Calculated properties

Al2GeO4 in Ama2, p-type carriers
functional: HSE06 with spin–orbit coupling
highest power factor over relaxation time (300 K): 11 ×10¹⁰ W/(m K² s)
highest power factor over relaxation time (600 K): 18 ×10¹⁰ W/(m K² s)
highest power factor over relaxation time (900 K): 21 ×10¹⁰ W/(m K² s)

SrPt2B2N in I4/mmm, at 5 GPa
functional: r2SCAN
lowest optical phonon at the zone centre (negative if imaginary): 93.04 cm⁻¹

Yb2RhWO6 in C2/m
functional: r2SCAN+U
spin polarisation of current: -100 %

CuAu-I-type Ga2SbAs
functional: HSE06 with spin–orbit coupling
undoped conductivity over relaxation time (a, 300 K): 6.2e-05 ×10¹⁸ per Ω m s
undoped conductivity over relaxation time (a, 600 K): 0.020 ×10¹⁸ per Ω m s
undoped conductivity over relaxation time (a, 900 K): 0.20 ×10¹⁸ per Ω m s
undoped conductivity over relaxation time (c, 300 K): 5.7e-05 ×10¹⁸ per Ω m s
undoped conductivity over relaxation time (c, 600 K): 0.019 ×10¹⁸ per Ω m s
undoped conductivity over relaxation time (c, 900 K): 0.19 ×10¹⁸ per Ω m s

Tl9InTe6 in I4/m
functional: r2SCAN+rVV10
states at Fermi level with spin-orbit coupling: 0.03 per eV per atom

MgPdGa (0 1 0) surface in Pnma, t_film = 6.3 Å
functional: GAM
remark: doubtful
density of states within about 0.2 eV of the Fermi level: 0.437 states/eV per atom

La2Mo4O15 in P21/c
functional: r2SCAN0+SOC
calculated band gap: 5.73 eV

KSrMn2Br8 in P-3
functional: r2SCAN+U+rVV10
volume: 34.0 Å³/atom

RbClO3 in R3m
functional: r2SCAN shifted to the HSE06 gap
onset of direct absorption at 1 per μm: 6.88 eV
calculated onset above band gap: 0.00 eV
onset of direct absorption at 10 per μm: 7.12 eV
direct absorption at 589 nm: 0.00 per μm
efficiency of an ideal solar cell 0.5 μm thick by direct absorption: 0.0 %

NdMg2(111) (Fd-3m) deposited on CaMg2N2(0001) (P-3m1)
functional: r2SCAN+rVV10
remark: this method failed a lab check: work of separation
work of separation: 1.36 J/m²

HgZnS2 in Pmn21, Zn vacancy
functional: r2SCAN with HSE06 band edges
transition level above valence band (+2/0): 0.31 eV
transition level below conduction band (+2/0): 1.18 eV
transition level above valence band (0/-2): 0.62 eV
transition level below conduction band (0/-2): 0.87 eV

D03 Fe3Ge, +1.5% [111] uniaxial strain
functional: MACE-MPA-0 (machine-learned potential)
energy relative to the unstrained cell: 2.333 meV/atom
uniaxial stress, positive in tension: 4.090 GPa

Ba2PtZrO6 in Fm-3m
functional: r2SCAN with spin–orbit coupling
undoped carriers of each sign (900 K): 5.2e+15 per cm³

Ti3CoRh2 in P4/mmm
functional: r2SCAN
field gradient Vzz (Co): 2.12 ×10²¹ V/m²
field gradient's asymmetry (Co): 0.00
quadrupole coupling size (Co): 21.5 MHz
highest NQR line (Co): 4.60 MHz
field gradient Vzz (Rh): -1.56 ×10²¹ V/m²
field gradient's asymmetry (Rh): 0.00

Ba3SrZn2W2O12 in R3m
functional: r2SCAN
mean Bader charge (Ba): 1.60 e
mean Bader charge (Sr): 1.67 e
mean Bader charge (Zn): 1.40 e
mean Bader charge (W): 3.09 e
mean Bader charge (O): -1.29 e

TiSb2 on GaAs(110)
functional: r2SCAN
interface energy: 0.98 J/m²

Sc2Zr4Al3N3 in C2/c
functional: r2SCAN
calculated band gap: 0.00 eV

tetragonal trirutile CrTa2O6
functional: r2SCAN
mean spins with what they induce (Cr): 3.99 μB

La2S2HF in P-6m2
functional: HSE06
calculated band gap: 2.91 eV

D88 Zr5Si3
functional: optB88-vdW
longitudinal speed of sound: 6.36 km/s
transverse speed of sound: 3.70 km/s
Debye temperature: 455 K
observed: Debye temperature 434 K (calorimetric, low-temperature specific heat)

GeBrF in P21/m
functional: r2SCAN+rVV10
distance to the next valence band: 0.24 eV

InAlS3 in R3c
functional: PBEsol
formation energy: -0.83 eV/atom

HfO2 in P42/nmc, +3% biaxial strain in the (110) plane
functional: PET-OMAD-S (machine-learned potential)
energy relative to the unstrained cell: 22.68 meV/atom
mean in-plane stress, positive in tension: 10.38 GPa

TiPO4 in Pnma
functional: r2SCAN+U
effective density of valence states at 300 K: 1.4e+21 per cm³
distance to the next valence band of its spin: 0.00 eV
distance to the valence top of the other spin: 2.57 eV